Calculated properties

Crystal, Symmetry, Method, Neel temperature [K], Mean field temperature [K], Curie Weiss temperature [K]
V₄MnGa, P4/mmm, r²SCAN, 1350, 2350, -3430